crystal  space group  case  method  surface energy [J/m2]
La<sub>6</sub>Gd<sub>2</sub>O<sub>11</sub>  P-3m1  (01-13) face  DFT (r2SCAN)  0.82
MnFeAs  P-62m  (20-21) face  DFT (r2SCAN)  0.99
Sc<sub>6</sub>SeS<sub>5</sub>  C2/m  (131) face, terminated by Sc over Sc<sub>4</sub>SeS<sub>5</sub>  DFT (r2SCAN)  0.62
CaGa2O4  P21/c  (10-2) surface  DFT (r2SCAN)  1.24